DFT results

Calculations on La$_{5}$SrSe$_{6}$ (C2/m, #12) with r2SCAN+rVV10 yield an abs. cross section per particle volume (small sphere in water, 400–700 nm) of 26 μm²/μm³ and an abs. cross section per particle volume (small sphere in water, 700–1350 nm) of 27 μm²/μm³.
With r2SCAN meta-GGA, we obtain for Ga$_{8}$Cu$_{2}$Co$_{3}$ (Cmmm, #65) an abs. cross section per particle volume (small sphere in water, 400–700 nm) of 13 μm²/μm³ and an abs. cross section per particle volume (small sphere in water, 700–1350 nm) of 6.0 μm²/μm³.
With r2SCAN meta-GGA, we obtain for La5ScZn6 (Immm) an abs. cross section per particle volume (small sphere in water, 400–700 nm) of 18 μm²/μm³ and an abs. cross section per particle volume (small sphere in water, 700–1350 nm) of 5.2 μm²/μm³.
Calculations on Co$_{4}$Ag$_{3}$SrO$_{12}$ (Im$\bar{3}$, #204) with r2SCAN+U yield an abs. cross section per particle volume (small sphere in water, 400–700 nm) of 16 μm²/μm³ and an abs. cross section per particle volume (small sphere in water, 700–1350 nm) of 10 μm²/μm³.
Calculations on Ba$_{3}$P$_{3}$I$_{2}$ (Pnma, #62) with r2SCAN+rVV10 yield an abs. cross section per particle volume (small sphere in water, 400–700 nm) of 3.7 μm²/μm³ and an abs. cross section per particle volume (small sphere in water, 700–1350 nm) of 2.9 μm²/μm³.
With r2SCAN meta-GGA, we obtain for Co$_{2}$AgSe$_{4}$ (Fd$\bar{3}$m, #227) an abs. cross section per particle volume (small sphere in water, 400–700 nm) of 18 μm²/μm³ and an abs. cross section per particle volume (small sphere in water, 700–1350 nm) of 5.9 μm²/μm³.
With r2SCAN meta-GGA, we obtain for In$_{2}$AuAgO$_{4}$ (P$\bar{6}$m2, #187) an abs. cross section per particle volume (small sphere in water, 400–700 nm) of 0.56 μm²/μm³ and an abs. cross section per particle volume (small sphere in water, 700–1350 nm) of 0.07 μm²/μm³.
With r2SCAN meta-GGA, we obtain for Al$_{2}$ZnAu$_{4}$Cu (R$\bar{3}$m, #166) an abs. cross section per particle volume (small sphere in water, 400–700 nm) of 14 μm²/μm³ and an abs. cross section per particle volume (small sphere in water, 700–1350 nm) of 3.5 μm²/μm³.
Calculations on LaRhSn (C2/m) with r2SCAN meta-GGA yield an abs. cross section per particle volume (small sphere in water, 400–700 nm) of 15 μm²/μm³ and an abs. cross section per particle volume (small sphere in water, 700–1350 nm) of 5.9 μm²/μm³.
With r2SCAN meta-GGA, we obtain for La2FePtN (P4/mmm) an abs. cross section per particle volume (small sphere in water, 400–700 nm) of 18 μm²/μm³ and an abs. cross section per particle volume (small sphere in water, 700–1350 nm) of 8.3 μm²/μm³.
With r2SCAN meta-GGA, we obtain for RhSn (P63/mmc) an abs. cross section per particle volume (small sphere in water, 400–700 nm) of 22 μm²/μm³ and an abs. cross section per particle volume (small sphere in water, 700–1350 nm) of 5.3 μm²/μm³.
Calculations on CaIrCu (Imma) with r2SCAN meta-GGA yield an abs. cross section per particle volume (small sphere in water, 400–700 nm) of 18 μm²/μm³ and an abs. cross section per particle volume (small sphere in water, 700–1350 nm) of 4.5 μm²/μm³.
With r2SCAN meta-GGA, we obtain for Rh$_{3}$VMg$_{2}$ (P4/mmm, #123) an abs. cross section per particle volume (small sphere in water, 400–700 nm) of 13 μm²/μm³ and an abs. cross section per particle volume (small sphere in water, 700–1350 nm) of 4.4 μm²/μm³.
Calculations on Zn$_{5}$Ag$_{6}$Cu (Immm, #71) with r2SCAN meta-GGA yield an abs. cross section per particle volume (small sphere in water, 400–700 nm) of 22 μm²/μm³ and an abs. cross section per particle volume (small sphere in water, 700–1350 nm) of 0.61 μm²/μm³.
With r2SCAN meta-GGA, we obtain for IrHfGe (P$\bar{6}$2m, #189) an abs. cross section per particle volume (small sphere in water, 400–700 nm) of 10 μm²/μm³ and an abs. cross section per particle volume (small sphere in water, 700–1350 nm) of 4.3 μm²/μm³.
Calculations on Ga$_{2}$Co$_{5}$V (I4/mmm, #139) with r2SCAN meta-GGA yield an abs. cross section per particle volume (small sphere in water, 400–700 nm) of 10 μm²/μm³ and an abs. cross section per particle volume (small sphere in water, 700–1350 nm) of 3.4 μm²/μm³.